First-principles data

We ran r²SCAN+rVV10 on AgTeSeBr in P21/c and found that its minimum tellurium–selenium bond distance d_min is 2.58 angstrom and its minimum silver–bromine bond distance d_min is 2.66 angstrom. We ran MS1 on NiMo₅Ir₂ in P-4m2 and found that its density of states within about 0.2 eV of the Fermi energy is 0.972 states/eV per atom. When GeF₂(100) with an As₂Te₃(100) overlayer is calculated with r²SCAN+rVV10 with HSE06 band edges, the Ev(As₂Te₃) - Ev(GeF₂) is 2.03 eV and the Ec(As₂Te₃) - Ec(GeF₂) is -2.44 eV. When the 119Sn Mössbauer effect in CaIn₂Sn₂ in Cmcm is calculated with DFT (r2SCAN), the mean IS (vs. CaSnO₃ or SnO₂) is 2.59 mm/s. When TlCuSe in P4/nmm is calculated with DFT (LDA) (remark: doubtful: it relaxed to a cell whose proportions differ from the given one's by over 8%), the calculated Eg (direct) is 0.663 eV. We ran DFT (r2SCAN) on Zr₂Fe₃Ga in P6₃/mmc and found that its Ga 4p orbital occupancy per atom is 2.7 and its DOS-weighted average of E − EF over occupied Ga 4p states is -2.99 eV. We ran r²SCAN+rVV10 on Rb₄Ag₂SbAs in Amm2 and found that its energy offset between the first and second valence bands is 0.14 eV. We ran r²SCAN+rVV10 on 2H-tungsten disulfide in P6₃/mmc and found that its electric field gradient Vzz at W is -17.6 ×10²¹ V/m², its asymmetry parameter of the electric field gradient at W is 0.00, its electric field gradient Vzz at S is -4.70 ×10²¹ V/m², its asymmetry parameter of the electric field gradient at S is 0.00, its modulus of the sulfur nuclear quadrupole coupling e²Qq/h is 7.88 MHz and its highest S NQR frequency is 3.94 MHz. When LiIrS₂ in R-3m is calculated with vdW-DF-cx, the ΔEf is -0.82 eV/atom. When W₃O₄Se₂ in P6₃/m is calculated with r²SCAN+rVV10, the ΔEf is -1.58 eV/atom. We ran r²SCAN+rVV10 on C6H9IS3 in P-1 and found that its rigidity modulus is 4.0 GPa, its elastic modulus (E) is 10.7 GPa, its Poisson's ratio is 0.33, its mass density is 1.98 g/cm^3, its bulk modulus B is 10.1 GPa and its universal anisotropy factor AU is 4.7. When AgHf₂TeO₈ in Cmmm (at 600 kelvin) is calculated with DFT (r2SCAN), the median phonon mean free path for heat conduction is 17 nm, the median heat-carrier speed is 2.8 km/s and the median relaxation time of heat-carrying phonons is 4.9 ps. When Y₂Ni₅Zn₁₂ in R-3m is calculated with DFT (r2SCAN), the ⟨V_Bader⟩(Y) is 15.8 Å^3, the ⟨V_Bader⟩(Ni) is 13.2 Å^3 and the ⟨V_Bader⟩(Zn) is 14.6 Å^3. When SnTe₂ (tin ditelluride) in R-3m is calculated with r²SCAN+rVV10, the interlayer spacing in the crystal is 6.26 angstrom and the closest atomic contact between neighboring layers is 3.55 angstrom. When the NiSi(001)/B(01-12) interface is calculated with r²SCAN+rVV10 with HSE06 band edges (remark: this method failed a lab check: a barrier's change between two metals on one substrate), the Schottky barrier Φn is 1.38 eV and the Schottky barrier Φp is 0.68 eV. When HfSnO₄ in P-4m2 (pressure: 9 GPa) is calculated with DFT-PBEsol, the me* is 0.30 m_0.